Task: estimate the r²SCANh result for La2ThN3Cl (R3m, #160).
Answer: unit cell volume (hexagonal axes) 426.9 Å³, number of formula units Z 3 and volume per atom 20.33 Å³

Task: estimate the r²SCAN+rVV10 result for Mg2Zn2SnPbO8 (C2/m, #12).
Answer: unit cell volume (Z = 2) 327.8 Å³

Q: What does r²SCAN give for Rb3LaCl6 (R-3, #148)?
A: The unit cell volume (hexagonal axes) is 1147 Å³ and the number of formula units Z is 3.

Q: What does r²SCAN+SOC give for SrCaLa2Pt (P4/mmm, #123)?
A: The unit cell volume (5 atoms) is 196.3 Å³.

Q: What does r²SCAN give for Ba2Ca2Sn2As3P (Cm, #8)?
A: The unit cell volume (20 atoms) is 601.9 Å³.

Task: estimate the rSCAN result for InSnSb (P63mc).
Answer: unit cell volume (6 atoms) 180.7 Å³ and volume per atom 30.12 Å³

Q: What does r²SCAN give for MgSc3Ni2 (P4/mmm)?
A: The unit cell volume (Z = 1) is 109.6 Å³ and the volume per atom is 18.26 Å³.

Q: What does SevenNet-l3i5 (machine-learned potential) give for KBiTe2 (R-3m, #166)?
A: The unit cell volume (hexagonal axes) is 456.7 Å³ and the number of formula units Z is 3.

Task: estimate the PBEsol result for In2V2O7 (C2/m, #12).
Answer: unit cell volume (22 atoms) 292.4 Å³ and volume per atom 13.29 Å³

Task: estimate the r²SCAN result for CaNi3 (R-3m, #166).
Answer: unit cell volume (hexagonal axes, Z = 9) 510.1 Å³

Task: estimate the SevenNet-l3i5 (machine-learned potential) result for Ir8Pt (I4/mmm, #139).
Answer: unit cell volume 264.6 Å³ and number of formula units Z 2

Task: estimate the MACE-MPA-0 (machine-learned potential) result for Ta4Nb5 (I4/mmm, #139).
Answer: unit cell volume 329.3 Å³ and number of formula units Z 2

Q: What does PBE give for Na4SnO4 (sodium orthostannate) (P-1, #2)?
A: The unit cell volume (18 atoms) is 280.3 Å³.

Task: estimate the HSE06 result for In2PdNi (P4/mmm, #123).
Answer: unit cell volume (4 atoms) 65.60 Å³ and volume per atom 16.40 Å³

Q: What does PET-MAD-S 1.6+D3(BJ) (machine-learned potential) give for ZnHg2SSe2 (Cmc2_1, #36)?
A: The unit cell volume is 611.2 Å³ and the number of formula units Z is 4.

Q: What does r²SCAN+rVV10 give for sulphotsumoite (Bi3Te2S)?
A: The unit cell volume is 387.8 Å³, the number of atoms in the cell is 12 and the volume per atom is 32.32 Å³.

Task: estimate the PBE result for ZrOs2 (P63/mmc).
Answer: unit cell volume (12 atoms) 203.4 Å³

Task: estimate the PBEsol+D3(BJ) result for Nowotny–Juza lithium zinc phosphide.
Answer: unit cell volume 175.8 Å³ and number of formula units Z 4

Q: What does PBEsol give for L12 Ni3Pd?
A: The unit cell volume is 46.15 Å³ and the number of formula units Z is 1.

Q: What does PBEsol give for TiTaW3 (Fmm2)?
A: The unit cell volume is 320.3 Å³ and the number of atoms in the cell is 20.

Q: What does SevenNet-l3i5 (machine-learned potential) give for TiVO4 (I-4m2)?
A: The unit cell volume (Z = 2) is 139.3 Å³.

Q: What does MS1 give for Pt2Zn2Ge (P-3m1) (remark: doubtful: the cell isn't fully relaxed)?
A: The unit cell volume (5 atoms) is 80.00 Å³.

Q: What does rev-vdW-DF2 give for CaCo2Ge2 (Fmmm, #69)?
A: The unit cell volume (Z = 4) is 321.8 Å³.

Q: What does r²SCAN give for Sc4GeAs2Se (P2/m, #10)?
A: The unit cell volume is 165.0 Å³ and the number of formula units Z is 1.

Q: What does SCAN give for B3 magnesium sulfide?
A: The unit cell volume (8 atoms) is 179.5 Å³ and the volume per atom is 22.44 Å³.

Q: What does r²SCAN+SOC give for Pd2AuAl (P4/mmm, #123)?
A: The unit cell volume (4 atoms) is 60.47 Å³.

Q: What does GAM give for Cs2Li4UO6 (P-3m1, #164)?
A: The unit cell volume is 204.3 Å³ and the number of formula units Z is 1.

Task: estimate the PBEsol result for LiScSeTe (R3m, #160).
Answer: unit cell volume (hexagonal axes, Z = 3) 340.3 Å³ and volume per atom 28.36 Å³

Task: estimate the r²SCAN result for SmAg3In2 (R3m).
Answer: unit cell volume (hexagonal axes, 18 atoms) 393.3 Å³ and volume per atom 21.85 Å³

Task: estimate the r²SCAN+U result for Ca2FeOsO6 (Cmc2_1, #36).
Answer: unit cell volume 913.6 Å³, number of atoms in the cell 80 and volume per atom 11.42 Å³

Q: What does r²SCAN give for Cs2Pb2Si3O9 (R3, #146)?
A: The unit cell volume (hexagonal axes, 48 atoms) is 966.2 Å³.

Q: What does BLYP give for Pb3BiV3O12 (Cc, #9)?
A: The unit cell volume (Z = 4) is 1397 Å³ and the volume per atom is 18.38 Å³.